compound, symmetry, theory, conduction-band density of states effective mass [m₀], hole density-of-states effective mass [m₀]
Cu3SnP7, P21/m, "r²SCAN, without spin-orbit coupling, at 300 K", 0.45, 1.01